First-principles data

[r2SCAN+rVV10] amorphous As34Ge30Te36 (remark: a learned potential made the glass; its conductivities tend to be high): Cahill-Pohl minimum thermal conductivity at 300 K = 0.31 W/(m K), Cahill-Pohl minimum thermal conductivity at high temperature = 0.32 W/(m K), longitudinal speed of sound = 2.59 km/s, transverse speed of sound = 1.44 km/s
[r2SCAN+rVV10] amorphous Sn0.54Mg0.26Ga0.2O1.64 (remark: a learned potential made the glass; this method failed its lab check; its conductivities tend to be low): Allen-Feldman thermal conductivity (600 K) = 1.00 W/(m K)